Computed values

| compound | symmetry | case | method | remark | defect formation energy [eV] |
|---|---|---|---|---|---|
| 1T-HfSe₂ | P3̄m1 | point defect v(Hf)⁰, Hf-rich | r²SCAN+rVV10 | - | 7.53 |
| Sn₂Ge₅Se₂Te₅ | Cm | point defect v(Te)⁰ (site 1 of 5), 42-atom supercell, elemental reference states | DFT (PBEsol) | - | 2.23 |
| CdZn₃Se₂Te₂ | Pmm2 | point defect v(Cd)⁰, 32-atom supercell, elemental reference states | DFT (r2SCAN) | - | 2.56 |
| Sn₃Ge₄S₃Te₄ | Cm | point defect v(S)⁰ (site 1 of 3), 42-atom supercell, elemental reference states | rev-vdW-DF2 | doubtful: it includes the strain energy of another functional's geometry | 2.31 |
| Ba₃SiTeSe₄ | I4/mcm | point defect v(Te)⁰, Te-rich | DFT (r2SCAN) | - | 3.75 |
| HfMo2N3 | P6322 | neutral Mo vacancy (site 2 of 2), 36-atom cell, from the pure elements | hybrid DFT (HSE06) | doubtful: it includes the strain energy of another functional's geometry | 0.60 |
| AgZnCr₄Se₈ | F4̄3m | point defect v(Ag)⁰, Ag-rich | DFT (r2SCAN) | - | 0.88 |
| InGa5P3As3 | Pmm2 | neutral O interstitial, 24-atom cell, from the pure elements | hybrid DFT (HSE06) | doubtful: it includes the strain energy of another functional's geometry | -1.27 |
| Cs₂Al₂P₂O₉ | P1̄ | point defect v(Al)⁰, 45-atom supercell, elemental reference states | BLYP | doubtful: it includes the strain energy of another functional's geometry | 12.90 |
| Ca₂Pt₃AlGe₄ | P4̄m2 | point defect Pt(Ge)⁰ (site 3 of 3), 30-atom supercell, elemental reference states | hybrid DFT (HSE06) | doubtful: it includes the strain energy of another functional's geometry | 0.14 |
| Hf₂Nb₂TiC₅ | R3m | point defect v(Nb)⁰ (site 1 of 2), 40-atom supercell, elemental reference states | hybrid DFT (HSE06) | doubtful: it includes the strain energy of another functional's geometry | 7.95 |
| Ca₂Pt₄NiGe₃ | P4̄m2 | point defect v(Ca)⁰, 30-atom supercell, elemental reference states | DFT (r2SCAN) | - | 3.54 |
| HfFe₂Ge | Fm3̄m | point defect v(Fe)⁰, 32-atom supercell, elemental reference states | DFT (r2SCAN) | doubtful | 0.37 |
| Li2PdBr6 | P-31m | neutral Li-on-Br antisite, 27-atom cell, from the pure elements | HSE06+D3(BJ) | doubtful: it includes the strain energy of another functional's geometry | -1.64 |
| TiNbRu2 | P4/mmm | neutral Nb vacancy, 32-atom cell, from the pure elements | hybrid DFT (HSE06) | doubtful: it includes the strain energy of another functional's geometry | 1.10 |
| CrCo7 | Fm-3m | neutral Cr vacancy, 32-atom cell, Cr-rich | DFT (r2SCAN) | - | 0.81 |
| Cd₄Hg₂S₅Te | C222 | point defect Fᵢ⁰, 24-atom supercell, elemental reference states | DFT (LDA) | doubtful: it includes the strain energy of another functional's geometry | -2.04 |
| MgAgF₄ | P2₁/c | point defect Oᵢ⁰, 24-atom supercell, elemental reference states | DFT (LDA) | doubtful: it includes the strain energy of another functional's geometry | 1.72 |
| CaCu₆As₂ | P4/mmm | point defect v(As)⁰, 36-atom supercell, elemental reference states | DFT (PBEsol) | - | 1.28 |
| HfNb₂Ti₃C₆ | C2/m | point defect v(Ti)⁰ (site 1 of 2), 36-atom supercell, elemental reference states | hybrid DFT (HSE06) | doubtful: it includes the strain energy of another functional's geometry | 8.13 |
| La₂Y₂Sc₂O₉ | Cm | point defect Sc(Y)⁰ (7-fold site), 30-atom supercell, elemental reference states | DFT (r2SCAN) | doubtful: a reported test of magnetic order or of stability may not show what is said of it | -0.20 |
| Ni2AuSn2 | P3m1 | neutral Ni-on-Au antisite, 30-atom cell, from the pure elements | DFT (PBEsol) | - | 0.10 |
| Rb₂ZnGe | Cmcm | point defect Rbᵢ⁰, 32-atom supercell, elemental reference states | WC | doubtful: it includes the strain energy of another functional's geometry | 1.49 |
| Zr₂Sn | I4/mcm | point defect v(Zr)⁰, 24-site supercell, μ_Zr at the Zr-rich limit | PET-MAD-S 1.6 (machine-learned potential) | - | 3.28 |